Simulation summary

r2SCAN predicts that TiIr3 (space group P6_3/mmc) has a cell volume V of 114.6 Å³ and a number of formula units Z of 2.

r2SCAN gives lead niobate (PbNb2O6) (space group Pmma) a unit cell volume of 257.1 Å³ and a number of atoms in the cell of 18.

r²SCAN+rVV10 gives AgIn2AsTe2 (space group Cc) a volume of the unit cell (24 atoms) of 759.8 Å³.

HSE06 predicts that YInPb2O7 (space group Imma) has a unit cell volume of 586.9 Å³ and a number of atoms in the cell of 44.

r2SCAN predicts that SrNiGa6 (space group P4/mmm) has a conventional cell volume (Z = 1) of 146.2 Å³.

r²SCAN+rVV10 gives NbSeO4 (space group Pmm2) a volume of the conventional unit cell of 100.7 Å³ and a number of atoms in the cell of 6.

rev-vdW-DF2 predicts that germanium(II) sulfide (GeS) (space group P2_1/m) has a unit cell volume (Z = 2) of 82.32 Å³.

optB88-vdW predicts that Zr3S2Se4 (space group P-3m1) has a volume of the unit cell of 222.9 Å³ and a number of formula units Z of 1.

r2SCAN predicts that ZnSnCl6 (space group P-3) has a unit cell volume of 591.0 Å³, a number of atoms in the cell of 24 and a volume per atom of 24.62 Å³.

r2SCAN predicts that Nb5Fe4Au (space group P4/mmm) (remark: doubtful) has a volume of the conventional unit cell (10 atoms) of 152.3 Å³.

r²SCAN+U predicts that Sr16LaSc7W8O48 (space group P-1) has a unit cell volume of 1058 Å³, a number of atoms in the cell of 80 and a volume per atom of 13.22 Å³.

PET-OMat-S (machine-learned potential) predicts that CoInSn4 (space group P4/mmm) has a unit cell volume (6 atoms) of 153.4 Å³ and a volume per atom of 25.57 Å³.